First-principles data

formula; symmetry; system; functional; remark; result
cubic GeS; Fm-3m, No. 225; -; r2SCAN; -; total magnetic moment per atom 0.00 μB/atom
palladium platinum silver boride Pd2PtAgB; P4/mmm, No. 123; -; r2SCAN; -; "silver electric field gradient (Vzz) 1.68 ×10²¹ V/m²; EFG asymmetry (Ag) 0.00"
La4IrCd6Sn6; Im-3m; -; r2SCAN; -; "G-modulus 43 GPa; Young's modulus E 105 GPa"
K2NaNbO4; I-4; Rb substituting for K (site 2 of 2), 1 in 10; HSE06; -; "calculated maximum bandgap in the neighbourhood of the Fermi energy 5.667 eV; calculated E_LUMO − E_HOMO 5.667 eV"
hexagonal CoGeMn; -; -3% strain applied along the [11-20] axis; r2SCAN; -; lowest optical-branch frequency at the BZ center (negative for an imaginary mode) -78.07 cm⁻¹
SrCaF4; R-3m; S on F's site, site 6c at 0 0 0.13, in the growth that favours it most; r2SCAN with HSE06 band edges; further charges may be stable; defect formation energy with EF halfway between the VBM and CBM 3.04 eV
Nb-Pd compound Nb6Pd7; R-3m, No. 166; -; HSE06; doubtful: it includes the strain energy of another functional's geometry; ΔEf -0.20 eV/atom
SrAl2O4; P21; neutral O vacancy, site 2a at 0.34 0.5 0.33, O-rich; r2SCAN; -; "unrelaxed defect formation energy 6.77 eV; change in total magnetization 0.0 Bohr magnetons"
amorphous 35.6GeO2·28.9SiO2·24.4TiO2·11.1Ta2O5; -; -; r2SCAN+rVV10; "a learned potential made the glass; this method failed its lab check; its conductivities tend to be low"; "κAF at 100 K 0.379 W/m-K; κAF at 150 K 0.497 W/m-K; κAF at 200 K 0.575 W/m-K; κAF at 250 K 0.631 W/m-K; κAF at 400 K 0.733 W/m-K; κAF at 500 K 0.770 W/m-K"
Ho3Pd4Ge4; Immm; -; r2SCAN; -; "average Bader volume of Ho 15.9 Å3; average Bader volume of Pd 19.2 Å3; average Bader volume of Ge 19.4 Å3"
CN2O2Sm2; P-3m1, No. 164; -; r2SCAN; -; mean longitudinal optical phonon energy 61 meV
potassium copper selenide KCu4Se3; P4/mmm, No. 123; -; r2SCAN; -; atomic volume 19.5 Å3/atom
C7H9Cl3GaN; P-1; -; HSE06; -; calculated bandgap energy 4.78 eV
ferroelectric LiNbO3; -; -; r2SCAN; -; "average vibrational frequency of the lithium atoms 331 cm⁻¹; average vibrational frequency of the niobium atoms 250 cm⁻¹; average vibrational frequency of the oxygen atoms 431 cm⁻¹"
B2Co2La3N3; I4/mmm, No. 139; -; r2SCAN; -; "G-modulus 74.3 GPa; Young's modulus E 193 GPa; lateral contraction ratio ν 0.30; theoretical density 7.14 g/cm3; B 161 GPa; universal anisotropic index 0.25"
scandium rhodium oxide Sc3RhO6; R-3, No. 148; -; r2SCAN; -; bulk modulus B0 194 GPa
Hf-Au-Al compound HfAuAl; P63/mmc, No. 194; in the unit cell of NbAuAl; HSE06; -; lowest optical-branch frequency at the BZ center (negative for an imaginary mode) 46.52 cm⁻¹
Zr-Rh-Al compound Zr2RhAl; Amm2, No. 38; -; r2SCAN; -; resistivity–mean free path product along the worst axis 23.6 ×10⁻¹⁶ Ω m²
amorphous 26.9Y2O3·46.2SiO2·15.4B2O3·11.5Al2O3; -; -; r2SCAN+rVV10; "a learned potential made the glass; this method failed its lab check; its conductivities tend to be low"; κAF at 600 K 0.855 W/m-K
scandium molybdenum nitride Sc3MoN4; P2/c, No. 13; -; r2SCAN+SOC; -; N(E) within ~0.4 eV of EF 0.184 states/eV per atom
zirconium titanium arsenide ZrTiAs; I4/mmm, No. 139; -; r2SCAN; -; "G-modulus 78 GPa; Young's modulus E 198 GPa"
zinkosite (O4SZn); -; O self-interstitial; DD-RSH-CAM; By its imaginary polar vibration the perfect crystal would distort at 0 K, and these numbers are for the undistorted form; "charge-state transition level (+2/+1) referenced to the VBM 2.50 eV; charge-state transition level (+2/+1) under the CBM 6.39 eV; charge-state transition level (+1/0) referenced to the VBM 2.66 eV; charge-state transition level (+1/0) under the CBM 6.23 eV; charge-state transition level (0/-2) referenced to the VBM 5.41 eV; charge-state transition level (0/-2) under the CBM 3.49 eV"
ordered KI0.5Br0.5; Pmmn, No. 59; -; r2SCAN+rVV10 shifted to the HSE06 gap; -; "direct absorption onset at α = 1 μm⁻¹ 5.10 eV; calculated optical absorption onset relative to Eg 0.13 eV; direct absorption onset at α = 10 μm⁻¹ 6.18 eV; 589 nm absorption coefficient due to k-conserving transitions 0.00 per μm; η_max of an ideal 0.5 μm thick solar cell (direct transitions only) 0.0 %"
amorphous Sr20Ti20O60; -; Ge-for-Ti substitution; HSE06; "this method failed its lab check; a learned potential made the glass; the carrier often lies away from the defect"; "standard deviation of the thermodynamic transition level ε(+1/0) with respect to the VBM, over sites 0.15 eV; standard deviation of the thermodynamic transition level ε(0/-1) with respect to the VBM, over sites 0.25 eV; standard deviation of the thermodynamic transition level ε(-1/-2) with respect to the VBM, over sites 0.35 eV"
yttrium cobalt boride YCo4B4; P42/nmc, No. 137; -; r2SCAN; -; "average Bader volume of Y 12.3 Å3; average Bader volume of Co 10.3 Å3; average Bader volume of B 8.2 Å3"
HgScOSe; C2/m; -; MACE-MPA-0 (machine-learned potential); doubtful: it relaxed to a cell whose proportions differ from the given one's by over 8%; atomic volume 20.5 Å3/atom
MgHg6Se5Te2; R3m; -2.4% biaxial strain in the (0001) plane, other dimensions held; r2SCAN; -; "average nearest-neighbour interatomic distance 2.650 Å; min. Mg–1NN distance 2.531 Å; distance from Mg to its farthest first-shell neighbor 2.709 Å"
Sc-Ti-Ag-Al compound ScTiAg4Al2; P4/mmm, No. 123; -; r2SCAN; -; bulk modulus B0 115 GPa
Pm-3m TiTc(111) with a Fm-3m Au(111) overlayer; -; -; r2SCAN+rVV10; -; "work of interfacial separation 3.58 J m-2; shortest film–substrate distance 2.62 Å; ΔΦ (Au relative to TiTc) 1.42 eV"
Rb2S7Sb4; P-1, No. 2; -; r2SCAN + SOC; -; "spin splitting ΔEVB 0.00 meV; linear-in-k valence-band spin-splitting parameter 0.00 eV Å; spin splitting of the conduction band 0.00 meV; SOC-induced spin-splitting parameter α (conduction band) 0.00 eV Å"
CsNaMg2P2; P4mm; -; r2SCAN+rVV10; -; energy spacing of the two uppermost valence bands 0.00 eV
rubidium samarium selenide RbSmSe2; R-3m, No. 166; n-type carriers; HSE06; -; "Seebeck coefficient (1e+18 cm⁻³ doping, 300 K) -526 μV/K; Seebeck coefficient (1e+19 cm⁻³ doping, 300 K) -329 μV/K; Seebeck coefficient (1e+20 cm⁻³ doping, 300 K) -149 μV/K; Seebeck coefficient (1e+21 cm⁻³ doping, 300 K) -41 μV/K"